First-principles data

1. Na₂LaBiS₄ (sodium lanthanum bismuth sulfide) (P2/m): PBEsol+D3(BJ) volume of the conventional unit cell (8 atoms) 183.4 Å³
2. B2 AgLa: GGA-PBE volume of the unit cell 56.24 Å³, number of atoms in the cell 2
3. sodium selenide (Pn3̄m): AM05 cell volume (6 atoms) 247.2 Å³
4. Mg2Cu2Al (Immm): GGA-PBEsol unit cell volume 161.0 Å³, number of formula units Z 2
5. K2BaCdP2 (Pmc21): r²SCAN conventional cell volume 345.8 Å³, number of formula units Z 2
6. TaAg₂ intermetallic (Immm): r²SCAN volume of the unit cell (Z = 2) 102.4 Å³
7. LuNi2B2 (C2/c): r²SCAN conventional cell volume (Z = 4) 231.2 Å³
8. K₂HfH₂F₄ (Amm2): r²SCAN volume of the conventional unit cell 231.9 Å³, number of atoms in the cell 18
9. BaAgCuSb₂ (barium silver copper antimonide) (P4/nmm): r²SCAN volume of the conventional unit cell (10 atoms) 252.2 Å³
10. Mo6PtCu (Pm-3): BEEF-vdW unit-cell volume 123.3 Å³, number of formula units Z 1
11. Ru₂GeAl (P4/mmm): r²SCAN unit cell volume 53.39 Å³, number of atoms in the cell 4
12. TiW₂Ni intermetallic (F4̄3m): r²SCAN unit cell volume (Z = 4) 234.9 Å³
13. CoNi₂Cu intermetallic (P6̄m2): PET-OMat-S (machine-learned potential) cell volume 44.11 Å³, number of atoms in the cell 4
14. Th₃Pb₂ intermetallic (P4/mbm): r2SCAN+SOC volume of the unit cell 316.0 Å³, number of atoms in the cell 10
15. MgCu₅ intermetallic (Cmmm): MACE-MPA-0 (machine-learned potential) unit cell volume 155.4 Å³, number of formula units Z 2
16. V4GaGe (P4/mmm): r²SCAN unit cell volume 83.16 Å³, number of atoms in the cell 6
17. Zr₂Fe₂Sn intermetallic (Cmmm): GGA-PBEsol volume of the unit cell 173.0 Å³, number of formula units Z 2, volume per atom 17.30 Å³
18. GaAlBSb₃ (C222₁): PET-MAD-S 1.6 (machine-learned potential) volume of the conventional unit cell 598.1 Å³, number of formula units Z 4
19. CaAg₂ intermetallic (Imma): r2SCAN+rVV10 unit cell volume 271.0 Å³, number of atoms in the cell 12
20. Ag4LaY (F-43m): r²SCAN cell volume 536.2 Å³, number of formula units Z 4, volume per atom 22.34 Å³
21. β-NaFeO2-type cadmium germanium nitride: SevenNet-0 (machine-learned potential) unit cell volume (Z = 4) 217.2 Å³, volume per atom 13.58 Å³
22. Fe₄Ga₃Ge (iron gallium germanide) (P4/mmm): PET-OMat-S (machine-learned potential) cell volume (Z = 1) 96.74 Å³, volume per atom 12.09 Å³
23. HfGeS₄ (Cmc2₁): r2SCAN+rVV10 cell volume 518.6 Å³, number of formula units Z 4
24. Sc5ZrRh4 (P4/mmm): r²SCAN unit cell volume 179.7 Å³, number of formula units Z 1, volume per atom 17.97 Å³